Simulation summary

* Ta$_3$Li$_2$N$_5$ (C2/m): DFT-r2SCAN real part ε$_1$ of the complex permittivity for 633 nm light 2.0, ε$_2$ at 633 nm 5.0
* Ba4Cu3O6Se (Im-3m): DFT-r2SCAN real part ε$_1$ of the complex permittivity for 633 nm light 2.7, ε$_2$ at 633 nm 2.0
* Sc6PtAu5 (Immm): DFT-r2SCAN real part ε$_1$ of the complex permittivity for 633 nm light -3.9, ε$_2$ at 633 nm 5.4
* AuAgCa$_4$N (Cmcm): DFT-r2SCAN real part ε$_1$ of the complex permittivity for 633 nm light 0.20, ε$_2$ at 633 nm 5.9